Q: What does r2SCAN+U give for Cr<sub>5</sub>F<sub>13</sub> (No. 11)?
A: The unit-cell volume is 446.0 Å³ and the number of atoms in the cell is 36.

Task: estimate the hybrid DFT (HSE06) result for La3YIn2Se3S3 (Cm).
Answer: unit-cell volume (Z = 2) 659.5 Å³

Q: What does LAK give for fcc Nb?
A: The unit-cell volume is 79.93 Å³, the number of atoms in the cell is 4 and the volume per atom is 19.98 Å³.

Q: What does DFT (r2SCAN) give for TiNb<sub>4</sub>MoSn<sub>2</sub> (No. 160)?
A: The unit-cell volume (hexagonal axes, 24 atoms) is 435.8 Å³.

Task: estimate the r2SCAN+rVV10 result for orthorhombic KClO<sub>4</sub>.
Answer: unit-cell volume 343.7 Å³ and number of atoms in the cell 24

Q: What does vdW-DF3-opt2 give for CuMnO2 (C2/m)?
A: The unit-cell volume (8 atoms) is 91.20 Å³ and the volume per atom is 11.40 Å³.

Task: estimate the r2SCAN+rVV10 result for K<sub>2</sub>CdSiTe<sub>4</sub> (No. 42).
Answer: unit-cell volume 3094 Å³ and number of formula units Z 12

Task: estimate the r2SCAN+U result for AgUF6 (P42/mcm).
Answer: unit-cell volume 255.4 Å³ and number of formula units Z 2

Task: estimate the DFT-PBE result for TiMoCo<sub>2</sub>Al<sub>4</sub> (No. 25).
Answer: unit-cell volume 113.8 Å³ and number of atoms in the cell 8

Task: estimate the DFT (r2SCAN) result for WMoSi<sub>4</sub> (No. 65).
Answer: unit-cell volume 160.9 Å³ and number of atoms in the cell 12

Task: estimate the DFT (r2SCAN) result for CuInSn<sub>2</sub> (No. 187).
Answer: unit-cell volume 188.9 Å³ and number of formula units Z 2

Task: estimate the DFT (r2SCAN) result for CsAmO<sub>4</sub> (No. 14).
Answer: unit-cell volume 433.0 Å³ and number of atoms in the cell 24

Task: estimate the MACE-MPA-0+D3(BJ) (machine-learned potential) result for Ca<sub>3</sub>Mg<sub>2</sub>Li<sub>2</sub>P<sub>4</sub> (No. 164).
Answer: unit-cell volume 212.5 Å³, number of atoms in the cell 11 and volume per atom 19.32 Å³

Task: estimate the HSE06+D3 result for Ag<sub>2</sub>CdSiTe<sub>4</sub> (No. 121).
Answer: unit-cell volume (Z = 2) 479.0 Å³ and volume per atom 29.94 Å³

Task: estimate the DFT-PBEsol result for ZrRh<sub>2</sub>Ga (No. 71).
Answer: unit-cell volume 122.0 Å³ and number of formula units Z 2

Q: What does DFT (r2SCAN) give for GdAu (No. 63)?
A: The unit-cell volume is 195.8 Å³, the number of formula units Z is 4 and the volume per atom is 24.47 Å³.